Within DFT-r2SCAN, AlTiNbO$_6$ (110) in P4$_2$nm, No. 102 (terminated by 3 O over Al$_2$Ti$_2$Nb$_2$O$_6$) is found to have a surface energy of 0.93 J/m2.

Within DFT-r2SCAN, Ti$_2$CrRh (110) in P4/mmm, No. 123 is found to have a surface energy of 2.25 J/m2.

Within PET-MAD-S 1.6 (machine-learned potential), Ru$_2$PtCuAl$_2$ (110) in P4/mmm, No. 123 (film thickness 6.4 Å) is found to have a surface energy of 2.00 J/m2.

Within DFT-PBEsol, Pt$_2$NiCuAl$_6$ (010) in Cm, No. 8 (film thickness 6.2 Å) is found to have a surface energy of 1.58 J/m2.

Within EAM (force field), the (110) surface of Ag4Cu in Pmmm (9.1 Å film) is found to have a surface energy of 0.87 J/m2.

Within DFT-PBEsol, HfTiC$_2$ (10$\bar{1}$4) in R$\bar{3}$m, No. 166 is found to have a surface energy of 1.88 J/m2.

Mg$_2$CdTe$_3$ (13$\bar{3}$) in Cc, No. 9 was studied in DFT-r2SCAN, where its surface energy equals 0.35 J/m2.

Within DFT-r2SCAN, B$_6$AsP$_5$ (11$\bar{2}$0) in P31m, No. 157 is found to have a surface energy of 1.52 J/m2.

The (110) surface of NbCuAl in I4mm (8.1 Å film) was studied in DFT-HSE06 (remark: doubtful: it includes the strain energy of another functional's geometry), where its surface energy equals 1.94 J/m2.

In$_4$AsP$_3$ (101) in I$\bar{4}$2m, No. 121 was studied in r²SCAN+rVV10, where its surface energy equals 0.99 J/m2.

TaNb$_3$V$_4$O$_{20}$ (110) in Pm, No. 6 was studied in DFT-r2SCAN, where its surface energy equals 0.70 J/m2.

Pt$_2$Zn (102) in I4/mmm, No. 139 was studied in DFT-r2SCAN, where its surface energy equals 1.61 J/m2.